Q: What does r2SCAN+rVV10 give for Sr₃As₈Te₃ (space group Pmn2₁)?
A: The conventional cell volume (Z = 4) is 1638 Å³.

Q: What does LDA give for HgZrS3 (space group R-3c)?
A: The conventional cell volume (hexagonal axes, 30 atoms) is 646.3 Å³.

Q: What does PET-MAD-S 1.6 (machine-learned potential) give for Sr₃Li₂Zn₂As₄ (space group P-3m1)?
A: The conventional cell volume (Z = 1) is 254.9 Å³.

Task: estimate the SevenNet-0 (machine-learned potential) result for CdTlP3O6 (space group R3).
Answer: conventional cell volume (hexagonal axes, 33 atoms) 597.1 Å³

Q: What does PBE give for CoCuIn₃ (space group P3m1)?
A: The conventional cell volume is 93.99 Å³ and the number of formula units Z is 1.

Q: What does PET-MAD-S 1.6+D3(BJ) (machine-learned potential) give for Cd₂Be₂S₃Se (space group Pmm2)?
A: The conventional cell volume is 157.8 Å³ and the number of formula units Z is 1.

Task: estimate the r2SCAN result for K₄Nb₉O₁₆ (space group Fmm2).
Answer: conventional cell volume (116 atoms) 1583 Å³

Task: estimate the PBEsol result for AlB2-type MnB2 (space group P6/mmm).
Answer: conventional cell volume 22.23 Å³ and number of atoms in the cell 3